Calculated properties

Within r2SCAN+U, Ba2MnTiO6 in R-3m is found to have a u_rms of Ba along c at 298 K of 0.083 Å, an rms displacement of Ba perpendicular to c at 298 K of 0.073 Å, a u_rms of Mn along c at 298 K of 0.055 Å, an rms displacement of Mn perpendicular to c at 298 K of 0.059 Å, a u_rms of Ti along c at 298 K of 0.059 Å and an rms displacement of Ti perpendicular to c at 298 K of 0.063 Å.
Cu3Nb2O8 in P-1 was studied in r²SCAN, where its rms displacement u_rms of O along [100] at T = 298 K equals 0.081 Å, its u_rms(O) along b at 298 K equals 0.080 Å and its u_rms of O along c at 298 K equals 0.092 Å.
RaPbSi2O6 in Cmcm, orthorhombic was studied in r²SCAN, where its rms displacement u_rms of Si along [100] at T = 298 K equals 0.082 Å, its u_rms(Si) along b at 298 K equals 0.081 Å, its u_rms of Si along c at 298 K equals 0.074 Å, its rms displacement u_rms of O along [100] at T = 298 K equals 0.121 Å, its u_rms(O) along b at 298 K equals 0.121 Å and its u_rms of O along c at 298 K equals 0.119 Å.
LiH2PO3 in Pna21 was studied in r²SCAN, where its rms displacement u_rms of P along [100] at T = 298 K equals 0.112 Å, its u_rms(P) along b at 298 K equals 0.116 Å, its u_rms of P along c at 298 K equals 0.119 Å, its rms displacement u_rms of O along [100] at T = 298 K equals 0.132 Å, its u_rms(O) along b at 298 K equals 0.145 Å and its u_rms of O along c at 298 K equals 0.139 Å.
Within r²SCAN, Ba4RhSbO8 in Cmmm, orthorhombic is found to have an rms displacement u_rms of Sb along [100] at T = 298 K of 0.054 Å, a u_rms(Sb) along b at 298 K of 0.061 Å, a u_rms of Sb along c at 298 K of 0.054 Å, an rms displacement u_rms of O along [100] at T = 298 K of 0.092 Å, a u_rms(O) along b at 298 K of 0.096 Å and a u_rms of O along c at 298 K of 0.092 Å.
Within r2SCAN+U, double perovskite Dy2NiMnO6 is found to have an rms displacement u_rms of Mn along [100] at T = 298 K of 0.053 Å, a u_rms(Mn) along b at 298 K of 0.053 Å, a u_rms of Mn along c at 298 K of 0.053 Å, an rms displacement u_rms of O along [100] at T = 298 K of 0.072 Å, a u_rms(O) along b at 298 K of 0.071 Å and a u_rms of O along c at 298 K of 0.073 Å.
Ge4Se3S in P-1, triclinic was studied in r2SCAN+rVV10, where its rms displacement u_rms of S along [100] at T = 298 K equals 0.120 Å, its u_rms(S) along b at 298 K equals 0.120 Å and its u_rms of S along c at 298 K equals 0.116 Å.
Ag3PO4 in R3c, rhombohedral was studied in r²SCAN, where its u_rms of Ag along c at 298 K equals 0.169 Å, its rms displacement of Ag perpendicular to c at 298 K equals 0.163 Å, its u_rms of P along c at 298 K equals 0.121 Å, its rms displacement of P perpendicular to c at 298 K equals 0.114 Å, its u_rms of O along c at 298 K equals 0.157 Å and its rms displacement of O perpendicular to c at 298 K equals 0.143 Å.
Within r²SCAN, Sr6TiRu2O12 in C2/m, monoclinic is found to have an rms displacement u_rms of Sr along [100] at T = 298 K of 0.085 Å, a u_rms(Sr) along b at 298 K of 0.085 Å, a u_rms of Sr along c at 298 K of 0.070 Å, an rms displacement u_rms of Ti along [100] at T = 298 K of 0.057 Å, a u_rms(Ti) along b at 298 K of 0.057 Å and a u_rms of Ti along c at 298 K of 0.070 Å.
Within r²SCAN, MgPd2 in Pnma is found to have an rms displacement u_rms of Mg along [100] at T = 298 K of 0.095 Å, a u_rms(Mg) along b at 298 K of 0.089 Å, a u_rms of Mg along c at 298 K of 0.093 Å, an rms displacement u_rms of Pd along [100] at T = 298 K of 0.086 Å, a u_rms(Pd) along b at 298 K of 0.083 Å and a u_rms of Pd along c at 298 K of 0.087 Å.
Ca2GeB2O7 in P-421m was studied in r²SCAN, where its u_rms of O along c at 298 K equals 0.070 Å and its rms displacement of O perpendicular to c at 298 K equals 0.075 Å.
ZnInON in Pca2_1, orthorhombic was studied in r²SCAN, where its rms displacement u_rms of Zn along [100] at T = 298 K equals 0.083 Å, its u_rms(Zn) along b at 298 K equals 0.080 Å, its u_rms of Zn along c at 298 K equals 0.088 Å, its rms displacement u_rms of In along [100] at T = 298 K equals 0.076 Å, its u_rms(In) along b at 298 K equals 0.076 Å and its u_rms of In along c at 298 K equals 0.079 Å.
MgMo2O7 in P21/c was studied in r²SCAN, where its rms displacement u_rms of O along [100] at T = 298 K equals 0.137 Å, its u_rms(O) along b at 298 K equals 0.144 Å and its u_rms of O along c at 298 K equals 0.145 Å.
Within r²SCAN, HfTiN2 in P4/mmm, tetragonal is found to have a u_rms of Hf along c at 298 K of 0.053 Å, an rms displacement of Hf perpendicular to c at 298 K of 0.047 Å, a u_rms of Ti along c at 298 K of 0.062 Å, an rms displacement of Ti perpendicular to c at 298 K of 0.077 Å, a u_rms of N along c at 298 K of 0.060 Å and an rms displacement of N perpendicular to c at 298 K of 0.061 Å.
NaBaZrF7 in Pnma was studied in r²SCAN, where its rms displacement u_rms of Na along [100] at T = 298 K equals 0.122 Å, its u_rms(Na) along b at 298 K equals 0.122 Å, its u_rms of Na along c at 298 K equals 0.126 Å, its rms displacement u_rms of Ba along [100] at T = 298 K equals 0.091 Å, its u_rms(Ba) along b at 298 K equals 0.091 Å and its u_rms of Ba along c at 298 K equals 0.104 Å.
Within r2SCAN+rVV10, NaSrP in P-62m, hexagonal is found to have a u_rms of Na along c at 298 K of 0.114 Å, an rms displacement of Na perpendicular to c at 298 K of 0.119 Å, a u_rms of Sr along c at 298 K of 0.102 Å, an rms displacement of Sr perpendicular to c at 298 K of 0.101 Å, a u_rms of P along c at 298 K of 0.091 Å and an rms displacement of P perpendicular to c at 298 K of 0.098 Å.
RbLaW2O8 in C2/m, monoclinic was studied in r²SCAN, where its rms displacement u_rms of W along [100] at T = 298 K equals 0.073 Å, its u_rms(W) along b at 298 K equals 0.070 Å, its u_rms of W along c at 298 K equals 0.071 Å, its rms displacement u_rms of O along [100] at T = 298 K equals 0.100 Å, its u_rms(O) along b at 298 K equals 0.097 Å and its u_rms of O along c at 298 K equals 0.096 Å.
TlGeI3 in Pnma, orthorhombic was studied in r2SCAN+rVV10, where its rms displacement u_rms of I along [100] at T = 298 K equals 0.150 Å, its u_rms(I) along b at 298 K equals 0.135 Å and its u_rms of I along c at 298 K equals 0.148 Å.
Within r2SCAN+rVV10, CuIn3Sb2Te2 in P-4m2, tetragonal is found to have a u_rms of Cu along c at 298 K of 0.143 Å, an rms displacement of Cu perpendicular to c at 298 K of 0.135 Å, a u_rms of In along c at 298 K of 0.126 Å, an rms displacement of In perpendicular to c at 298 K of 0.125 Å, a u_rms of Sb along c at 298 K of 0.117 Å and an rms displacement of Sb perpendicular to c at 298 K of 0.119 Å.
Within r2SCAN+rVV10, GaAlSb2 in I-42d is found to have a u_rms of Ga along c at 298 K of 0.106 Å, an rms displacement of Ga perpendicular to c at 298 K of 0.107 Å, a u_rms of Al along c at 298 K of 0.106 Å, an rms displacement of Al perpendicular to c at 298 K of 0.105 Å, a u_rms of Sb along c at 298 K of 0.098 Å and an rms displacement of Sb perpendicular to c at 298 K of 0.099 Å.
PdSiSe3 in C2/m, monoclinic was studied in r2SCAN+rVV10, where its rms displacement u_rms of Pd along [100] at T = 298 K equals 0.138 Å, its u_rms(Pd) along b at 298 K equals 0.087 Å, its u_rms of Pd along c at 298 K equals 0.113 Å, its rms displacement u_rms of Si along [100] at T = 298 K equals 0.142 Å, its u_rms(Si) along b at 298 K equals 0.089 Å and its u_rms of Si along c at 298 K equals 0.116 Å.
Within r²SCAN, Ca2RhTiO6 in P2_1/c, monoclinic is found to have an rms displacement u_rms of Ca along [100] at T = 298 K of 0.082 Å, a u_rms(Ca) along b at 298 K of 0.081 Å, a u_rms of Ca along c at 298 K of 0.083 Å, an rms displacement u_rms of Rh along [100] at T = 298 K of 0.050 Å, a u_rms(Rh) along b at 298 K of 0.049 Å and a u_rms of Rh along c at 298 K of 0.049 Å.
MgFeV(P2O7)2 in P1 was studied in r2SCAN+U, where its rms displacement u_rms of Mg along [100] at T = 298 K equals 0.096 Å, its u_rms(Mg) along b at 298 K equals 0.086 Å, its u_rms of Mg along c at 298 K equals 0.088 Å, its rms displacement u_rms of Fe along [100] at T = 298 K equals 0.073 Å, its u_rms(Fe) along b at 298 K equals 0.074 Å and its u_rms of Fe along c at 298 K equals 0.076 Å.
Sc2GeO5 in C2/c, monoclinic was studied in r²SCAN, where its rms displacement u_rms of Sc along [100] at T = 298 K equals 0.064 Å, its u_rms(Sc) along b at 298 K equals 0.066 Å, its u_rms of Sc along c at 298 K equals 0.065 Å, its rms displacement u_rms of Ge along [100] at T = 298 K equals 0.060 Å, its u_rms(Ge) along b at 298 K equals 0.062 Å and its u_rms of Ge along c at 298 K equals 0.064 Å.